Simulation summary

With PBE0, we obtain for MgZnS2 (I-42d) an electronic band gap at the PBE0 level of 4.62 eV. Calculations on EuIF (P4/nmm) with PBE0 yield an electronic band gap at the PBE0 level of 4.11 eV. Calculations on Cd₂CeO₂F₄ (P3̄m1) with PBE0 yield an electronic band gap at the PBE0 level of 4.69 eV. With PBE0, we obtain for P₃N₃Br₄Cl₄ (Cm) an electronic band gap at the PBE0 level of 4.53 eV.